Simulation summary

TlBa₂IrTa₂O₉ (P3̄m1) was studied in r2SCAN, where its bulk modulus B equals 191 GPa.
Cs₄FeSe₄ (P4₂/nmc) was studied in r²SCAN+rVV10, where its V_zz at the Se nucleus equals 19.2 ×10²¹ V/m² and its asymmetry parameter of the electric field gradient at Se equals 0.42.